crystal & space group & system & functional & remark & result \\
\hline
YNi$_3$As$_2$ & P-3m1, no. 164 & - & r2SCAN meta-GGA & - & mean atomic volume 14.8 Å³ per atom \\
RbHg$_2$F & Cmcm, no. 63 & - & r²SCAN+rVV10 & - & heat of formation -1.33 eV/atom \\
Cd$_3$Cr$_9$TeS$_{15}$ & Pm, no. 6 & (100)-oriented surface & r2SCAN meta-GGA & may be polar & γ$_{surf}$ 0.84 J m⁻² \\
Zn3Ga2Cr12S24 & I-4m2 & at 600 K & r2SCAN meta-GGA & - & lattice contribution to the thermal conductivity parallel to a 8.1 W m⁻¹ K⁻¹; LTC along the b-axis 8.1 W m⁻¹ K⁻¹; lattice thermal conductivity along the c axis 6.5 W m⁻¹ K⁻¹ \\
Mg2NiN2 & C2/m & - & r2SCAN meta-GGA & - & shortest Ni–neighbor distance in the first coordination shell 1.796 Å; distance from nickel to the furthest atom in its first coordination sphere 1.894 Å \\
antiperovskite Mn$_3$PdN & Pm-3m, no. 221 & - & r2SCAN meta-GGA & - & mean linear CTE at 300 K 12.2 ppm/°C; mean coefficient of linear thermal expansion from 300 to 1000 K 13.2 ppm/°C; full-QHA average linear expansion coefficient α at 300 K 13.0 ppm/°C; electronic thermal expansion coefficient α$_{el}$ -0.1 ppm/°C; average Gruneisen parameter at 300 K 1.65; rate of pressure rise with temperature at constant volume at 300 K 4.8 MPa/K \\
TlBa$_2$PuO$_6$ & C2/m, no. 12 & - & r²SCAN+U & - & size of the spin moment per plutonium atom with spin-orbit interaction included 1.20 μB \\
Sr$_2$FeAgO$_6$ & R-3, no. 148 & - & CHGNet 0.3.0 (machine-learned potential) & - & softest optical mode frequency at q = 0 (negative if unstable) 63.74 1/cm \\